cubic Fr₂ReCl₆ (space group Fm-3m); r2SCAN+rVV10; magnetic moment: 0.00 μB per formula unit
β-Y2Si2O7 (space group C2/m); HSE06; net magnetic moment: 0.00 μB/formula unit